According to DFT (r2SCAN), monoclinic Sc2CuGe (P21/m, monoclinic) has a magnetic moment of 0.81 μB per formula unit.

According to PBEsol+U+SOC, tetragonal BeMnS2 (I-42d, tetragonal) has a total magnetic moment per formula unit of 0.00 μB.

At the LDA+U level, monoclinic MnBi2Se4 (C2/m, monoclinic) (remark: other calculations of this phase find no net moment) shows a magnetic moment of 5.00 μB per formula unit.

According to DFT (PBEsol), HgNb3S6 (P-6m2) has a net magnetic moment of 0.00 μB/formula unit.

According to r2SCAN+U, tetragonal LiNi2FeO4 (I-4m2, tetragonal) has a net magnetic moment of 0.00 μB per formula unit.

At the HSE06+D3 level, orthorhombic BiCuI4 (Imma, orthorhombic) shows a total magnetic moment of 0.00 μB/formula unit.

According to DFT (PBEsol), cubic KFeF3 (Pm-3m, cubic) (remark: other calculations of this phase find no net moment) has a magnetic moment of 4.0 μB per formula unit.

According to DFT (r2SCAN), Ni2ZnSn2 (P-3m1) has a net magnetisation per formula unit of 0.00 μ_B.

According to DFT (r2SCAN), orthorhombic LaCrOS2 (Pnma, orthorhombic) has a net moment per formula unit of 3.0 μB.

According to DFT (r2SCAN), hexagonal Ni2FeS3 (P-62m, hexagonal) has a net magnetisation per formula unit of 0.00 μ_B.

According to DFT (r2SCAN), Sr2MnGaO5 (Ima2) has a total spin moment of 0.00 μB/formula unit.

At the r2SCAN+U level, orthorhombic Zn2Mn3O8 (Pmn21, orthorhombic) shows a total magnetic moment per formula unit of 9.00 μB.

At the DFT (r2SCAN) level, tetragonal ScFe2O4 (I41/a, tetragonal) shows a magnetic moment of 0.00 μB/formula unit.

At the DFT (r2SCAN) level, tetragonal CrFeNi (I4mm, tetragonal) shows a total spin moment of 0.02 μB per formula unit.

According to r2SCAN+U, monoclinic Cu2ZnNiO4 (C2/m, monoclinic) has a total moment μ_tot of 0.00 μB per formula unit.

According to DFT (r2SCAN), monoclinic Ba5GeBr5 (C2/m, monoclinic) has a total spin moment of 0.00 μB/formula unit.

According to hybrid DFT (HSE06), monoclinic NiFe2Se4 (C2/m, monoclinic) (remark: doubtful; other calculations of this phase find no net moment) has a net magnetisation per formula unit of 5.00 μ_B.

At the DFT (r2SCAN) level, hexagonal Ni3SnGe2 (P6/mmm, hexagonal) shows a magnetic moment of 0.00 μB per formula unit.

According to DFT (r2SCAN), orthorhombic Y4CdS2 (Cmcm, orthorhombic) has a magnetic moment of 0.00 μB/formula unit.

According to r2SCAN+rVV10, orthorhombic Cs3BaMg2Bi3 (Pmmn, orthorhombic) has a total magnetic moment of 0.00 μB per formula unit.

According to r2SCAN+rVV10, PdGeS (Pca21) has a net magnetisation per formula unit of 0.00 μ_B.

At the DFT (r2SCAN) level, trigonal RbK3Os2O6 (P-3, trigonal) shows a magnetic moment of 0.00 μB/formula unit.

According to r2SCANh, KCu3Te2 (C2/m) has a total spin moment per formula unit of 0.00 μB.

According to r2SCAN+rVV10, orthorhombic SrZnSnSe4 (Ama2, orthorhombic) has a magnetic moment of 0.00 μB/formula unit.